## Ba2CoMnO6 (P2/c)
r²SCAN+U results
density: 5.95 g/cm³
energy above competing phases: 3 meV/atom

## monoclinic NaMn$_2$F$_6$ (P2$_1$/c)
DFT-r2SCAN results
largest atomic moment: 3.77 μB
magnetisation: 0.93 T
size of the spin polarisation at Fermi level: 100 %
lead of parallel spins over the best other order: 5 meV per magnetic atom